ordered Mg0.4Cd0.2Zn0.4Te (space group I-4m2)
functional: strained cells' stresses (r²SCAN+rVV10)
longitudinal modulus used as AMSET input: 66 GPa